TaNb3As2Bi2 in Cm, #8
functional: PET-MAD-S 1.6 (machine-learned potential)
Hill-averaged shear modulus G_H: 78.29 GPa
VRH Young's modulus: 196.5 GPa
polycrystalline Poisson's ratio ν (Hill average): 0.255
polycrystalline P-wave velocity: 4.736 km/s
polycrystalline transverse sound velocity: 2.716 km/s
Debye temperature (elastic): 330.4 K

Bi2Sb in P-3m1, #164
functional: r²SCAN+rVV10
atomic volume: 32 Å³ per atom